| crystal | space group | case | theory | remark | result |
|---|---|---|---|---|---|
| ordered BaSe0.8Te0.2 | I4/m, No. 87 | - | DFT-r2SCAN | doubtful | CBM effective mass 0.42 m0 |
| CsBrF6 | R-3 | - | r2SCAN shifted to the HSE06 gap | - | n(0) 1.70; ε∞ 2.88; real part of the complex refractive index at 589 nm 1.74; long-wavelength Δn 0.006; optical birefringence at 589 nm 0.004; Abbe value 24 |
| Ca2PdGa | R3m | neutral Pd vacancy, Pd-rich | r2SCAN+rVV10 | - | formation energy of the unrelaxed defect 1.96 eV |
| MgRhIrIn | F-43m | - | DFT-r2SCAN | - | second-order elastic constant C11 252 GPa; second-order elastic constant C12 129 GPa; second-order elastic constant C44 106 GPa |
| Pt12 Sc1 Y3 | P4/mmm, No. 123 | - | DFT-r2SCAN | - | scandium electric field gradient (Vzz) -0.29 ×10²¹ V/m²; ηQ(Sc) 0.00; modulus of the scandium nuclear quadrupole coupling e²Qq/h 1.52 MHz; highest nuclear quadrupole resonance frequency of scandium 0.326 MHz |
| BaAu3Cu2 | P6/mmm | on the lattice of BaPt3Cu2 | MACE-MPA-0 (machine-learned potential) | - | B0 126 GPa |
| P213 RuSi(100) on Fddd RuAl2(111) | - | - | r2SCAN+rVV10 | - | work of separation 3.51 J/m²; shortest nearest-neighbour distance across the interface 2.37 Å; potential step due to the interface dipole 0.462 eV |
| C1 Mg1 N2 | P63/mmc, No. 194 | at 600 K | DFT-r2SCAN | - | third-order force as a percentage of the second-order force for classical thermal displacements 21 |
| Co1 Mo2 Rh1 | Pmmm, No. 47 | - | DFT (LDA) | - | average DOS within approximately ±0.2 eV of the Fermi level 0.656 states/eV per atom; average Fermi velocity 4.661 10⁵ m/s |
| Ni1 Pd5 Zn2 | Pbam, No. 55 | - | DFT-r2SCAN | - | minimum nickel–palladium bond distance d_min 2.50 Å; minimum palladium–zinc bond distance d_min 2.59 Å |
| Ag1 Br5 Pu1 | C2/c, No. 15 | - | r2SCAN+rVV10 | - | energy above the convex hull 62 meV/atom; atomisation energy per atom 3.24 eV per atom; D_calc 5.45 g cm⁻³; DFT+SOC formation energy -1.202 eV per atom |
| Mo1 Ta4 | I4/m, No. 87 | - | EAM (force field) | - | C44 92.27 GPa; ν_VRH 0.334; polycrystalline longitudinal elastic wave velocity vl 4.438 km s⁻¹; isotropic aggregate VS 2.216 km s⁻¹; θD from elastic constants 285.1 K |
| Cu2CdSiS4 | I-42m | (103) surface, ending in Cu over S, from the bulk band edges | DFT-HSE06 | - | conduction band minimum below the vacuum level 3.69 eV |
| ZnScInSe4 | P21/c | - | r2SCAN+rVV10 | - | ΔEf -1.18 eV per atom |
| Co1 Ir1 O6 Pt1 | P-31c, No. 163 | at 600 K | r2SCAN+U | - | phonon thermal conductivity (κph) 4.9 W/(m·K); phonon thermal conductivity of the isotopically pure crystal 4.9 W/(m·K); phonon thermal conductivity κph in grains of size 100 nm 4.0 W/(m·K); lattice component of thermal diffusivity 1.4 mm²/s; CV 3.50 MJ/(m³ K); Cv-weighted anharmonic phonon linewidth as % of frequency 2.1 |
| F8 K2 Ni3 | C2/m, No. 12 | - | r2SCAN+U | - | effective DOS Nv (T = 300 K) 8.4e+20 per cm³; energy separation to the next valence band of the same spin 0.04 eV; absolute energy difference between the majority- and minority-spin VBMs 0.00 eV |
| C6H6CaCl2N2O | Pc, No. 7 | hole transport | r2SCAN + spin-orbit coupling | The holes are so heavy that they may hop rather than move in bands, which the calculation assumes | maximum power factor divided by relaxation time at room temperature 4.6 ×10¹⁰ W/(m K² s) |
| Na3B3O4(OH)4 | Cc | - | DFT-r2SCAN | signs depend on the cell's orientation | piezo coefficient d31 -2.6 pC/N; piezo coefficient d32 10.4 pC/N; piezo coefficient d33 -10.2 pC/N; piezo coefficient d35 -1.1 pC/N |
| Sc3Cu2Zn4 | C2/m | - | DFT-r2SCAN | - | Sc 3d contribution to N(EF) in states per eV per Sc atom 0.87; Cu 3d contribution to N(EF) in states per eV per Cu atom 0.087; Zn 3d contribution to N(EF) in states per eV per Zn atom 0.010 |
| MnSiO3 clinopyroxene | - | inner-shell 2p3/2 electrons of Si atoms | DFT-HSE06 | - | binding energy with respect to the top of the valence band 100.38 eV |
| CoAl2O4(110) [Fd-3m] covered by BP(110) [F-43m] | - | - | r2SCAN+rVV10 | - | work of separation 1.89 J/m²; shortest nearest-neighbour distance across the interface 1.44 Å; potential step due to the interface dipole 0.504 eV |
| BiAsO4 | P21/c | Sn on Bi's site | r2SCAN with HSE06 band edges | - | (+/-) charge transition level above the VBM 2.54 eV; (+/-) charge transition level below the CBM 2.28 eV |
| Au2 Rh1 Zn3 | P4/mmm, No. 123 | - | r2SCAN+SOC | - | average DOS within approximately ±0.4 eV of the Fermi level 0.255 states/eV per atom |
| CsOH·3H2O | P21/c | interstitial Cu, in the growth that favours it most | r2SCAN+rVV10 with HSE06 band edges | further charges may be stable | formation energy E_f of the defect with charge +2 for a Fermi level at the top of the valence band -4.53 eV; formation energy E_f of the defect with charge +1 for a Fermi level at the top of the valence band -1.77 eV; formation energy E_f of the defect with charge 0 for a Fermi level at the top of the valence band 3.79 eV; formation energy E_f of the defect with charge -1 for a Fermi level at the top of the valence band 8.60 eV |
| Ta2O4Se | I41/amd | no spin | r2SCAN+rVV10 | - | V/N 14.1 Å³/atom |
| Cs4 O4 Pb1 (100) surface | P21/c, No. 14 | Cs-terminated, with Cs and O beneath, from the bulk band edges | DFT-HSE06 | - | E_vac − E_VBM 3.63 eV |
| RbLiPbSe2 | C2/m | - | r2SCAN+rVV10 | - | V/N 31.4 Å³/atom |
| WRh5Zn4 | P4/mmm | - | DFT-r2SCAN | - | imaginary part of the dielectric constant due to interband transitions at 3 eV 14; imaginary part of the dielectric constant due to interband transitions at 5 eV 7.1 |
| Ni3 Ru1 Ta1 Ti1 | R3m, No. 160 | - | MACE-MPA-0 (machine-learned potential) | - | Voigt–Reuss–Hill shear modulus 83.18 GPa; VRH Young's modulus 220.9 GPa; C11 332.5 GPa; C12 162.7 GPa; C13 146.2 GPa; C33 351.2 GPa |
| TiV5C4 | C2/m | - | DFT-r2SCAN | - | minimum vanadium–carbon bond distance d_min 2.01 Å; minimum titanium–carbon bond distance d_min 2.10 Å |
| NiCu3Al3 | R3m | - | SevenNet-0 (machine-learned potential) | without LO-TO splitting | ω_max(Γ) 360 cm⁻¹ |
| Ag2 Al3 Cu1 | Cmmm, No. 65 | on the lattice of Ru2CuAl3 | DFT-HSE06 | - | lowest q = 0 optical phonon frequency ν_opt (minus sign if imaginary) 44.99 cm⁻¹ |